Simulation summary

formula & symmetry & theory & result \\
\hline
Li14P2O3N6 & P-3 & r2SCAN & Li-projected mean phonon frequency 447 cm^-1; P-projected mean phonon frequency 553 cm^-1; O-projected mean phonon frequency 396 cm^-1; N-projected mean phonon frequency 567 cm^-1 \\
TlTbS2 & R-3m & r2SCAN+rVV10 & Tl-projected mean phonon frequency 44 cm^-1; Tb-projected mean phonon frequency 108 cm^-1; S-projected mean phonon frequency 215 cm^-1 \\
CdIn4P4Se & R3m & r2SCAN+rVV10 & Cd-projected mean phonon frequency 100 cm^-1; In-projected mean phonon frequency 122 cm^-1; P-projected mean phonon frequency 289 cm^-1; Se-projected mean phonon frequency 149 cm^-1 \\
TlNdTe2 & R-3m & r2SCAN+rVV10 & Tl-projected mean phonon frequency 43 cm^-1; Nd-projected mean phonon frequency 97 cm^-1; Te-projected mean phonon frequency 91 cm^-1 \\
In2Si2O7 (indium disilicate) & C2/m & r2SCAN & In-projected mean phonon frequency 172 cm^-1; Si-projected mean phonon frequency 591 cm^-1; O-projected mean phonon frequency 501 cm^-1 \\
KHo(CO3)2 & C2/c & r2SCAN & K-projected mean phonon frequency 127 cm^-1; Ho-projected mean phonon frequency 136 cm^-1; C-projected mean phonon frequency 1015 cm^-1; O-projected mean phonon frequency 500 cm^-1 \\
Ba3MgRh2O9 & P63/mmc & r2SCAN & mean phonon frequency 303 cm^-1; Debye temperature from the mean lattice vibrational frequency 582 K; largest phonon band gap 65 cm^-1; phonon zero-point energy EZP 56.4 meV/atom; heat capacity per unit mass at constant volume and 298 K 0.388 J/(g K) \\
BiTiNbO6 & P1 & r2SCAN & Bi-projected mean phonon frequency 92 cm^-1; Ti-projected mean phonon frequency 318 cm^-1; Nb-projected mean phonon frequency 257 cm^-1; O-projected mean phonon frequency 411 cm^-1 \\
TlSn2Cl5 & I4/mcm & r2SCAN+rVV10 & Tl-projected mean phonon frequency 38 cm^-1; Sn-projected mean phonon frequency 80 cm^-1; Cl-projected mean phonon frequency 137 cm^-1 \\
La2W3O12 & C2/c & r2SCAN & La-projected mean phonon frequency 133 cm^-1; W-projected mean phonon frequency 194 cm^-1; O-projected mean phonon frequency 451 cm^-1 \\
BiSb2Te3 & P-3m1 & r2SCAN+rVV10 & mean phonon frequency 88 cm^-1; Debye temperature from the mean lattice vibrational frequency 169 K; largest phonon band gap 0 cm^-1; phonon zero-point energy EZP 16.4 meV/atom; heat capacity per unit mass at constant volume and 298 K 0.176 J/(g K) \\
ScSbTe3 & Pnma & r2SCAN+rVV10 & Sc-projected mean phonon frequency 187 cm^-1; Sb-projected mean phonon frequency 96 cm^-1; Te-projected mean phonon frequency 98 cm^-1 \\
MnSO3 (manganese sulfite) & R-3 & r2SCAN+U & Mn-projected mean phonon frequency 173 cm^-1; S-projected mean phonon frequency 499 cm^-1; O-projected mean phonon frequency 449 cm^-1 \\
(H3O)2KAlF6 & Pa-3 & r2SCAN & K-projected mean phonon frequency 130 cm^-1; Al-projected mean phonon frequency 449 cm^-1; O-projected mean phonon frequency 481 cm^-1; H-projected mean phonon frequency 1614 cm^-1; F-projected mean phonon frequency 300 cm^-1 \\
Sr2SiTe2Se2 & P21/m & r2SCAN+rVV10 & Sr-projected mean phonon frequency 94 cm^-1; Si-projected mean phonon frequency 349 cm^-1; Te-projected mean phonon frequency 84 cm^-1; Se-projected mean phonon frequency 138 cm^-1 \\
LaCuTeS & P21/c & r2SCAN & La-projected mean phonon frequency 103 cm^-1; Cu-projected mean phonon frequency 114 cm^-1; Te-projected mean phonon frequency 106 cm^-1; S-projected mean phonon frequency 232 cm^-1 \\
DyPS4 & I41/acd & r2SCAN & Dy-projected mean phonon frequency 92 cm^-1; P-projected mean phonon frequency 421 cm^-1; S-projected mean phonon frequency 248 cm^-1 \\
K2Pt(NO2)4Br2 (potassium dibromotetranitroplatinate(IV)) & P21/c & r2SCAN & K-projected mean phonon frequency 108 cm^-1; Pt-projected mean phonon frequency 161 cm^-1; N-projected mean phonon frequency 830 cm^-1; Br-projected mean phonon frequency 118 cm^-1; O-projected mean phonon frequency 456 cm^-1 \\
BaLa2RuO7 & P21/c & r2SCAN & Ba-projected mean phonon frequency 97 cm^-1; La-projected mean phonon frequency 127 cm^-1; Ru-projected mean phonon frequency 263 cm^-1; O-projected mean phonon frequency 367 cm^-1 \\
La6Mg22Al & Fm-3m & r2SCAN & La-projected mean phonon frequency 72 cm^-1; Mg-projected mean phonon frequency 187 cm^-1; Al-projected mean phonon frequency 156 cm^-1 \\
CuMo2SbO8 & C2/c & r2SCAN & Cu-projected mean phonon frequency 128 cm^-1; Mo-projected mean phonon frequency 268 cm^-1; Sb-projected mean phonon frequency 154 cm^-1; O-projected mean phonon frequency 429 cm^-1 \\
CaMgNiF6 & P-31c & r2SCAN+U & Ca-projected mean phonon frequency 227 cm^-1; Mg-projected mean phonon frequency 354 cm^-1; Ni-projected mean phonon frequency 239 cm^-1; F-projected mean phonon frequency 296 cm^-1 \\
LiCaCrF6 & P-31c & r2SCAN+U & Li-projected mean phonon frequency 361 cm^-1; Ca-projected mean phonon frequency 224 cm^-1; Cr-projected mean phonon frequency 345 cm^-1; F-projected mean phonon frequency 300 cm^-1 \\
Ga2AlVO6 & C2/c & r2SCAN+U & Ga-projected mean phonon frequency 255 cm^-1; Al-projected mean phonon frequency 403 cm^-1; V-projected mean phonon frequency 310 cm^-1; O-projected mean phonon frequency 504 cm^-1 \\